Simulation summary

Task: estimate the r2SCAN result for monoclinic Na3Fe2Br8 in C2/m.
Answer: Weiss temperature θW 5.8 K

Task: estimate the r2SCAN result for hexagonal LaNi2Pt3 in P6/mmm.
Answer: Weiss temperature θW 2.8 K

Task: estimate the r²SCAN+U result for monoclinic Lu2CuB4O10 in P21/c.
Answer: Weiss temperature θW 0.80 K

Q: What does r2SCAN give for Ba4MnGa2S6F4 in Cmce?
A: The Weiss temperature θW is -12 K.

Q: What does r²SCAN+U give for triclinic ZnVP2O7 in P-1?
A: The Weiss temperature θW is -12 K.

Q: What does r²SCAN+U+rVV10 give for CrF3 in C2/m?
A: The Weiss temperature θW is 47 K.
As measured, CrF3 (R-3c) has a Curie-Weiss temperature of -124 K.

Task: estimate the r²SCAN+U+rVV10 result for monoclinic NH4Fe(HCO2)Cl2 in C2/c.
Answer: Weiss temperature θW 1.7 K

Task: estimate the r2SCAN result for rhombohedral CoCrN2 in R3m.
Answer: Weiss temperature θW -421 K

Task: estimate the r²SCAN+U+rVV10 result for monoclinic Fe2GeI8 in C2/m.
Answer: Weiss temperature θW -141 K

Task: estimate the r2SCAN result for Sr2NiN2 in I4/mmm.
Answer: Weiss temperature θW -236 K

Q: What does r2SCAN give for monoclinic GdRuO4 in C2/c?
A: The Weiss temperature θW is -55 K.

Q: What does r²SCAN+U give for tetragonal Ba2MnTaO6 in I4/mmm (remark: Some of its fitted couplings may be false, so none of these values can be relied on)?
A: The Weiss temperature θW is -47 K.

Q: What does r2SCAN give for cubic V6FeRu in Pm-3?
A: The Weiss temperature θW is -570 K and the magnon energy bandwidth is 86 meV.

Task: estimate the r2SCAN result for Co3In4 in R-3m (remark: With all its spins parallel, the crystal lies 15 meV per spin above this order in r2SCAN, which is far more than in the model. So its spins don't follow the model, and none of these values can be relied on).
Answer: Weiss temperature θW 203 K

Task: estimate the r²SCAN+U+rVV10 result for monoclinic KPbMnCl6 in C2/c.
Answer: Weiss temperature θW 2.0 K

Task: estimate the r²SCAN+U result for monoclinic ZrV(PO4)2 in C2/m.
Answer: Weiss temperature θW -24 K